DFT results

* tetragonal LiOH in No. 129: rVV10 ΔH_f -1.7 eV per atom; vs measured: formation enthalpy -484.9 kJ/mol (tetragonal, 298 K)
* La3BeSi3 in Imm2: r²SCAN ΔH_f -0.7 eV per atom